DFT results

Tl3BiTe (P21/m)
functional: r2SCAN+rVV10
perceptual lightness L*: 78
CIELAB a*: 0.00
CIE 1976 b* coordinate: -2
CIE 1976 a,b chroma: 2

Er(OH)2Cl (P2_1/m), at T = 300 K
functional: r2SCAN+rVV10
phonon frequency below which 50% of the heat is carried: 56 cm⁻¹
phonon frequency below which 90% of the heat is carried: 160 cm⁻¹

MgZn2O3 (Imm2), Mg vacancy, in the growth that favours it most
functional: r2SCAN with HSE06 band edges
remark: further charges may be stable
midgap formation energy: 3.73 eV

Cs2Zn3S4 (Ibam), negative charge carriers (e⁻)
functional: r2SCAN + SOC
maximum S²σ/τ at 300 K for abs(S) ≥ 100 μV/K: 5.2 ×10¹⁰ W/(m K² s)
maximum S²σ/τ at 600 K for abs(S) ≥ 100 μV/K: 19 ×10¹⁰ W/(m K² s)

Ca6Pt2Au (Immm)
functional: r²SCAN
Ca 3d partial density of states at the Fermi level per eV per Ca atom: 0.23
Pt 5d partial density of states at the Fermi level per eV per Pt atom: 0.052
Au 5d partial density of states at the Fermi level per eV per Au atom: 0.021

YMn2Ge2 (I4/mmm)
functional: r²SCAN
main component Vzz of the EFG tensor at Ge: 9.17 ×10²¹ V/m²
germanium electric field gradient (EFG) asymmetry parameter: 0.00
Ge quadrupolar coupling magnitude: 43.4 MHz
highest-frequency Ge NQR line: 7.24 MHz

C12H8Cl2N2O5 (P-1)
functional: r2SCAN+rVV10
formation energy: -0.3 eV per atom

Ho2Fe3Al (R-3m), (11-23) surface
functional: r²SCAN
γ_surf: 1.6 J m-2

HfTa5 (Cmmm)
functional: r²SCAN
number of 5d electrons per hafnium atom in filled states: 3.1
centre of gravity of the occupied Hf 5d states with respect to the Fermi energy: -1.68 eV
number of 5d electrons per tantalum atom in filled states: 4.0
centre of gravity of the occupied Ta 5d states with respect to the Fermi energy: -1.67 eV

Au3O2(CO3)2 (P2_1/c)
functional: r²SCAN
b-axis hole effective mass: 3.3 m_e
hole effective mass at 27 degrees from the direction perpendicular to the bc plane: 3.7 m_e
effective hole mass 4° away from the [10−1] direction: 14 m_e

Hf5Pd3 (P4/mmm), in the Hf5Ni3 lattice
functional: GGA-PBEsol
lowest optical-branch frequency at the BZ center (negative for an imaginary mode): 53.00 cm⁻¹

RbMgBO3 (P2_13)
functional: r²SCAN
pressure coefficient of the band gap dE_g/dP: 85.8 meV/GPa
theoretical band-gap deformation potential dE_g/d ln V: -5.31 eV
theoretical dE_g^dir/d ln V: -5.46 eV
hydrostatic bulk modulus: 61.9 GPa

Ca2In8Ga (P4/mmm)
functional: r²SCAN
elastic stiffness C11: 60.0 GPa
elastic stiffness C12: 27.5 GPa
elastic stiffness C13: 39.7 GPa
elastic stiffness C33: 51.6 GPa
elastic stiffness C44: 9.3 GPa
elastic stiffness C66: 14.6 GPa

Ca2Pd4GeAs3 (P-4m2)
functional: r²SCAN
perceptual lightness L*: 80
CIELAB a*: -1
CIE 1976 b* coordinate: 28
CIE 1976 a,b chroma: 28

CaCu2Se2 (P-3m1)
functional: r²SCAN
average volume per atom: 20 Å3/atom

Mg3WO6 (P2_1/c)
functional: r2SCAN+rVV10
magnetic moment: 0.0 μB/atom